Computed values

- InS (R3m), electrons: r2SCAN + SOC highest power factor normalised by the relaxation time at 600 K with a Seebeck coefficient of magnitude no less than 100 microvolts per K 4.7 ×10¹⁰ W/(m K² s)